Within DFT-r2SCAN, La4IrZn in F-43m is found to have a mean net atomic charge of La from Bader analysis of 0.82 e, a mean net atomic charge of Ir from Bader analysis of -2.17 e and a mean net atomic charge of Zn from Bader analysis of -1.09 e.
The (010) facet of Mg₂HgSe₃ in Cc, No. 9 (outermost layer MgHgSe₂, subsurface Mg₂Se₂, from the bulk band edges) was studied in DFT-HSE06, where its surface electron affinity χ equals 4.44 eV.
Ir2SnGe in P21/c was studied in DFT-r2SCAN, where its electronic density of states at the Fermi level N(EF) equals 0.37 per eV per atom.
A neutral scandium vacancy defect (v_Sc) in ScFe₄P₂ in P4₂/mnm, No. 136 (Sc-rich limit) was studied in DFT-r2SCAN, where its ΔEf without atomic relaxation equals 4.22 eV and its total magnetic moment change ΔM equals 0.6 μ_B.
Within r²SCAN+U, monoclinic Li₂Co(SO₄)₂ is found to have a mean net atomic charge of Li from Bader analysis of 0.91 e, a mean net atomic charge of Co from Bader analysis of 1.53 e, a mean net atomic charge of S from Bader analysis of 4.11 e and a mean net atomic charge of O from Bader analysis of -1.45 e.
Positive charge carriers (holes) in Ba₃Ga₂Sb₄ in C2/m, No. 12 was studied in r²SCAN + spin-orbit coupling (remark: The undoped crystal's own electrons and holes change the coefficient by 10 μV/K or more up to 10²⁰ per cm³ at 300 K, up to 10²¹ at 600 K and up to 10²¹ at 900 K, and the second set's often at heavier doping and lower temperature too. Those values, of which some even have their sign reversed, hang on the overlap, and on giving electrons and holes the same relaxation time. r2SCAN can close a real gap. HSE06 gives these bands no gap), where its thermopower at 300 K for a doping level of 1e+19 cm⁻³ equals -6 uV/K, its thermopower at 300 K for a doping level of 1e+20 cm⁻³ equals 0 uV/K and its thermopower at 300 K for a doping level of 1e+21 cm⁻³ equals 38 uV/K.
ordered ScGa₂Al₀.₅In₀.₅O₆ in C2, No. 5 was studied in DFT-r2SCAN, where its ΔH_mix relative to ScGa₂AlO₆ (C2/c) and ScGa₂InO₆ (C2/c) equals 17.31 meV per atom.
Within DFT-r2SCAN, Sc₄GaBiO in Cmcm, No. 63 is found to have a bare plasma frequency ωpl of 2.14 eV, a root-mean-square Fermi velocity of 2.45 ×10⁵ m/s, a product of resistivity and mean free path of 27.9 ×10⁻¹⁶ Ω m², a plasma frequency along the direction where it is lowest of 1.97 eV, a highest plasma frequency ωp in any direction of 2.32 eV and a ρλ product along the best axis of 23.9 ×10⁻¹⁶ Ω m².